Computed values

According to HSE06, substitutional tin on the indium site in CrVO4-type indium orthophosphate has a (+/-) CTL above the VBM of 3.62 eV and a (+/-) CTL below the CBM of 0.84 eV.
According to r²SCAN+U, Na$_{2}$MnF$_{5}$ (P2$_{1}$/c, monoclinic) has a maximum local spin magnetic moment μ$_{spin}$ within a sphere of 3.29 μB, an avg. spin splitting (VBM − 1 eV to VBM) of 0.003 eV, a mean spin-splitting energy over the first 1 eV of the unoccupied bands of 0.00 eV and an energy change from the most favourable altermagnetic order to the most favourable competing order of 0.0 meV per magnetic atom.